First-principles data

[r²SCAN+D3(BJ)] Ba2LaNbO6 (C2/m), under uniaxial strain of -1% in the [010] direction (remark: without LO-TO splitting): highest optical phonon frequency at Γ = 774 cm-1
[r²SCAN] Cu2ZnZr3 (Cmmm): electric field gradient V_zz at Cu = -0.85 ×10²¹ V/m², Cu-site field-gradient asymmetry parameter = 0.03, Cu quadrupolar coupling constant C_Q (absolute value) = 4.50 MHz, highest nuclear quadrupole resonance frequency of copper = 2.25 MHz, electric field gradient V_zz at Zn = -0.18 ×10²¹ V/m², Zn-site field-gradient asymmetry parameter = 0.50
[r²SCAN] O6Sn2Zr (Pbcn): surface energy weighted by Wulff facet area fractions = 1.44 J/m^2, proportion of the equilibrium particle surface occupied by the dominant facet type = 56 %, equilibrium morphology flatness = 1.05, elongation of the equilibrium morphology = 1.05, sphericity of the Wulff shape = 0.93, E_form (5 nm NP) = -2.322 eV atom⁻¹
[r²SCAN] Ga8Ni4Sc (I4/mmm): worst-axis ρ_0λ = 15.9 ×10⁻¹⁶ Ω m²
[r²SCAN+rVV10] At3Cr (R-3): formation energy per atom = -0.41 eV atom⁻¹
[HSE] CoO4Pa (P4/nbm): maximum absolute local magnetic moment on Co (atomic-sphere integration) = 2.99 μB, maximum absolute local magnetic moment on O (atomic-sphere integration) = 0.12 μB
[DD-RSH-CAM with spin-orbit coupling] AlN3SiSr (Cc): calculated excess of the smallest direct bandgap over the fundamental bandgap at the DD-RSH-CAM level = 0.14 eV
[HSE] Sn2Ta2O7 (Fd-3m): calculated energy gap = 2.31 eV